Calculated properties

formula	symmetry	method	result
monoclinic Y4O	C2/c, monoclinic	r²SCAN+rVV10	geometric thickness of one layer (without vdW radii) 2.36 Å; stacking period per layer in the parent crystal 5.26 Å; closest atomic contact between neighboring layers 3.76 Å
rhombohedral Ce3CaRb4S8	R-3m, rhombohedral	r²SCAN+rVV10	distance between the nearest cerium and sulfur atoms 2.82 Å; distance between the nearest calcium and sulfur atoms 2.87 Å; distance between the nearest rubidium and sulfur atoms 3.31 Å